According to r²SCAN with the gap of HSE06, with independent particles, Ba₉Pb₁₆Zr₆Ti₂O₂₅Se₂S₁₄ (Fmm2, No. 42) (gap: HSE06) has a thickness for OD 3 at 193 nm of 85 nm, a film refractive index at 193 nm of 1.54 and a film extinction coefficient at 193 nm of 1.27.